According to revTPSS, Ir2Cu3Al3 (P-62m) has a cell volume (Z = 1) of 109.3 Å³ and a volume per atom of 13.67 Å³.

At the DFT-r2SCAN level, Mg2Bi (I4/mmm) shows a unit-cell volume of 153.1 Å³, a number of atoms in the cell of 6 and a volume per atom of 25.52 Å³.

According to MACE-MPA-0 (machine-learned potential), Hf2Ru (P4/mmm) has a unit cell volume (Z = 2) of 111.6 Å³.

At the DFT-r2SCAN level, ZnHfRuO6 (P321) shows a unit cell volume of 298.9 Å³ and a number of atoms in the cell of 27.

According to PET-MAD-S 1.6 (machine-learned potential), platinum silicide (P213) has a unit-cell volume (8 atoms) of 119.6 Å³ and a volume per atom of 14.94 Å³.

At the DFT-PBEsol level, cubic BZO shows a unit cell volume of 73.07 Å³, a number of atoms in the cell of 5 and a volume per atom of 14.61 Å³.

At the DFT-r2SCAN level, GePb2O6 (C222) shows a volume of the conventional unit cell (Z = 2) of 396.8 Å³.

At the DFT-r2SCAN level, Al4Ge3O12 (C2/c) shows a conventional cell volume (76 atoms) of 756.2 Å³ and a volume per atom of 9.950 Å³.

According to DFT-r2SCAN, Y2ZnPtO6 (C2/m) has a cell volume V of 237.7 Å³ and a number of formula units Z of 2.

According to r2SCAN+rVV10, LuNbGe (P4/nmm) has a unit cell volume of 119.7 Å³ and a number of formula units Z of 2.

According to DFT-HSE06, MgZrAuPd (F-43m) has a volume of the unit cell of 288.5 Å³ and a number of formula units Z of 4.

At the WC level, ilmenite-type LN (R-3) shows a volume of the conventional unit cell (hexagonal axes) of 333.8 Å³ and a number of atoms in the cell of 30.